First-principles data

* NH4MnF3 (P-4m2): r2SCAN+rVV10 volume of the conventional unit cell (9 atoms) 74.25 Å³